Computed values

Q: What does r2SCAN give for Sc<sub>2</sub>InS<sub>4</sub> [C2]?
A: The ΔH<sub>f</sub> is -1.7 eV per atom.

Task: estimate the vdW-DF-cx result for SrScSb [P4/nmm].
Answer: ΔH<sub>f</sub> -0.8 eV per atom

Task: estimate the rev-vdW-DF2 result for Sb<sub>2</sub>O<sub>2</sub>ClF [P-1].
Answer: ΔH<sub>f</sub> -1.6 eV per atom

Task: estimate the PET-OMat-S+D3(BJ) (machine-learned potential) result for Ga<sub>2</sub>Al<sub>2</sub>PAs<sub>3</sub> [Cm].
Answer: ΔH<sub>f</sub> -0.4 eV per atom